Simulation summary

intermetallic GaAlBi2 (space group Fdd2, No. 43) was studied in DFT (PBEsol), where its conventional cell volume equals 1021 Å³ and its number of formula units Z equals 8.

Within DFT (PBEsol), cesium sodium hafnium selenide (Cs2Na2HfSe4) (space group C222, No. 21) is found to have a conventional cell volume (Z = 2) of 650.5 Å³ and a volume per atom of 36.14 Å³.

NaSrTlCl6 (space group P312) was studied in MACE-MPA-0 (machine-learned potential), where its conventional cell volume (Z = 1) equals 279.1 Å³ and its volume per atom equals 31.01 Å³.

In3GaSbAs3 (space group Amm2) was studied in DFT-LDA, where its conventional cell volume equals 442.7 Å³, its number of formula units Z equals 2 and its volume per atom equals 27.67 Å³.

Within DFT (PBEsol), intermetallic AgNiCuAl (space group P4mm, No. 99) is found to have a conventional cell volume (Z = 1) of 51.87 Å³.

Cd5BeS3Se3 (space group P3m1, No. 156) was studied in SevenNet-l3i5 (machine-learned potential), where its conventional cell volume (Z = 1) equals 313.1 Å³.

magnesium tin selenide (MgSnSe3) (space group R-3, No. 148) was studied in MS-PBEl, where its conventional cell volume (hexagonal axes, Z = 6) equals 752.1 Å³ and its volume per atom equals 25.07 Å³.

intermetallic Sr2Rh4Ga3Sn (space group P-4m2, No. 115) was studied in r2SCAN meta-GGA, where its conventional cell volume equals 197.9 Å³, its number of formula units Z equals 1 and its volume per atom equals 19.79 Å³.

PbZnSeTe (space group P3m1, No. 156) was studied in DFT-LDA, where its conventional cell volume equals 120.4 Å³ and its number of formula units Z equals 1.

Ru6Al4SiGe (space group C2/m, No. 12) was studied in r2SCAN meta-GGA, where its conventional cell volume equals 314.2 Å³ and its number of formula units Z equals 2.

Within PET-OMAD-S (machine-learned potential), CaMg2ZnBi2N6 (space group P1) is found to have a conventional cell volume (12 atoms) of 180.6 Å³.

Within r2SCAN meta-GGA, gallium vanadium oxide (GaVO3) (space group R-3, No. 148) is found to have a conventional cell volume (hexagonal axes) of 296.7 Å³ and a number of atoms in the cell of 30.